Computed values

PBEsol run on MnPdSb4 (manganese palladium antimonide) [P2/m], spins up-down-up-down (remark: doubtful) finished: energy relative to the ferromagnetically initialized state = 6.981 meV per Mn atom